First-principles data

DFT (r2SCAN) predicts that CaNbO3 (space group Pnma, No. 62) has a specific heat capacity at 300 K of 0.571 J g⁻¹ K⁻¹ and an electronic specific heat C_el of 1.0 J/(mol K).